Calculated properties

Formula & Space group & Method & Remark & Result \\
\hline
AuBaIn & P$\bar{6}$m2, no. 187 & PBEsol & - & unit cell volume (Z = 1) 89.34 Å³; volume per atom 29.78 Å³ \\
Ir4P4Te3S & R3 & PBEsol & - & cell volume (hexagonal axes) 628.9 Å³; number of atoms in the cell 36 \\
TlAu2Sb & P4/mmm & r2SCAN-L & - & volume of the conventional unit cell (Z = 1) 98.93 Å³ \\
Sn$_4$P$_3$ (tetratin triphosphide) & R$\bar{3}$m, no. 166 & PBE & - & cell volume (hexagonal axes) 501.7 Å³; number of atoms in the cell 21 \\
Al$_3$Ru$_6$Ta$_2$Zn & I4mm, no. 107 & r²SCAN & - & conventional cell volume 340.4 Å³; number of formula units Z 2; volume per atom 14.18 Å³ \\
wurtzite cadmium selenide & - & Stillinger-Weber (force field) & - & conventional cell volume (4 atoms) 110.7 Å³ \\
Ge$_3$PdPt$_3$Si & I4mm, no. 107 & PBE & - & volume of the conventional unit cell (Z = 2) 255.5 Å³ \\
MgBeSi & F-43m & r²SCAN & - & conventional cell volume (12 atoms) 179.5 Å³ \\
At$_2$Cd & I$\bar{4}$2d, no. 122 & r²SCAN & - & volume of the conventional unit cell (Z = 4) 557.4 Å³; volume per atom 46.45 Å³ \\
zinc-blende boron phosphide & F$\bar{4}$3m, no. 216 & HSE06 & - & unit cell volume (8 atoms) 92.26 Å³; volume per atom 11.53 Å³ \\
Mo$_5$Se$_9$Te & Cm, no. 8 & rev-vdW-DF2 & - & conventional cell volume 631.4 Å³; number of formula units Z 2 \\
BaNd$_2$O$_{10}$Ti$_3$ & P2$_1$/m, no. 11 & PBE+D3 & - & unit-cell volume 836.5 Å³; number of atoms in the cell 64 \\
SrCaCr2Bi4 & P4mm & PBE & not the ground state & conventional cell volume 235.6 Å³; number of atoms in the cell 8 \\
ilmenite-type zinc metastannate & - & r²SCAN & - & unit-cell volume (hexagonal axes, Z = 6) 342.0 Å³; volume per atom 11.40 Å³ \\
Ba$_2$Rh$_2$Sn & Immm, no. 71 & r²SCAN & - & volume of the unit cell 269.8 Å³; number of atoms in the cell 10 \\
CaCu$_2$S$_2$ & I4/mmm, no. 139 & PET-OMat-S (machine-learned potential) & - & unit cell volume (Z = 2) 168.6 Å³ \\